Computed values

r²SCAN+rVV10 run on La6Sb5P [C2/m, #12] finished: B0 = 60 GPa
r2SCAN run on CrNi3Sb4 [P-3m1, #164] finished: Sb 5p electron count per atom (filled states) = 3.5, occupied Sb 5p band centre relative to EF = -3.86 eV